| Compound | Symmetry | Case | Functional | Remark | Result |
|---|---|---|---|---|---|
| Sc3ZrIr intermetallic | C2/m | - | r²SCAN | - | Bader partial charge averaged over Sc sites 1.21 e; Bader partial charge averaged over Zr sites -0.89 e; Bader partial charge averaged over Ir sites -2.66 e |
| hafnium zirconate (HfZrO4) | Pc | pair made of a substitutional Al impurity at the Zr site and a substitutional Ti impurity at the Hf site (Al_Zr–Ti_Hf), an ordered alloy | PBE0 | - | Eb (energy cost of separating the pair) for Al_Zr^{0} + Ti_Hf^{0} -> (Al_Zr–Ti_Hf)^{0} 0.18 eV; Eb (energy cost of separating the pair) for Al_Zr^{-} + Ti_Hf^{0} -> (Al_Zr–Ti_Hf)^{-} 0.24 eV; Eb (energy cost of separating the pair) for Al_Zr^{-} + Ti_Hf^{-} -> (Al_Zr–Ti_Hf)^{2-} -0.02 eV; Eb (energy cost of separating the pair) for Al_Zr^{-} + Ti_Hf^{2-} -> (Al_Zr–Ti_Hf)^{3-} -0.13 eV |
| AgCOP | P21/m | - | rVV10 | - | orientationally averaged effective hole mass (harmonic average) 0.549 m₀; VRH shear modulus G 6.10 GPa; E_Hill 16.08 GPa; isotropic Poisson ratio (VRH) 0.317 |
| sulvanite-type copper vanadium selenide | - | conduction electrons | r2SCAN + SOC | The undoped crystal's own electrons and holes change the coefficient by 10 μV/K or more up to 10¹⁹ per cm³ at 900 K, and the second set's often at heavier doping and lower temperature too. Those values, of which some even have their sign reversed, hang on the gap, and on giving electrons and holes the same relaxation time. r2SCAN usually makes a gap too narrow. HSE06 gives these bands a gap of 1.69 eV | Seebeck coefficient (1e+18 cm⁻³ doping, 900 K) 246 uV/K; Seebeck coefficient (1e+19 cm⁻³ doping, 900 K) -509 uV/K; Seebeck coefficient (1e+20 cm⁻³ doping, 900 K) -425 uV/K; Seebeck coefficient (1e+21 cm⁻³ doping, 900 K) -233 uV/K |
| Mg2Sc2Pd intermetallic | I4/mmm | (110) slab, 9.2 Å film | r2SCAN-L | doubtful: it includes the strain energy of another functional's geometry | surface energy γ 1.0 J/m^2 |
| Pt2B(0001)/tetragonal hafnium oxide (001) interface | - | - | r2SCAN+rVV10 with HSE06 band edges | this method failed a lab check: a barrier's change between two metals on one substrate | electron barrier height 2.08 eV; hole barrier height 4.23 eV |
| Ba4Mn3TiO12 (barium manganese titanium oxide) | R-3m | at 600 K | r2SCAN+U | - | frequency at 50% cumulative lattice thermal conductivity 62 cm-1; frequency at 90% cumulative lattice thermal conductivity 289 cm-1 |
| InAlN2 | Pna21 | - | r²SCAN | - | magnetization M 0.0 μB/atom |
| MgSc2Zn | Fm-3m | - | PET-OMAD-S (machine-learned potential) | - | polycrystalline P-wave velocity 5.226 km/s; isotropic aggregate VS 2.895 km/s; ΘD (elastic) 353.9 K |
| K2NiF5 (potassium nickel fluoride) | P4/mmm | - | r2SCAN+U | - | magnetization M 0.0 μB/atom |
| LaZn3N3 (lanthanum zinc nitride) | P63/mmc | - | HSE | - | calculated band gap 1.9 eV |
| CrIrBe4 | F-43m | 193Ir Mössbauer spectrum | r²SCAN | - | Ir IS vs. Ir metal 0.19 mm/s; quadrupole splitting ΔEQ of Ir 0.00 mm/s |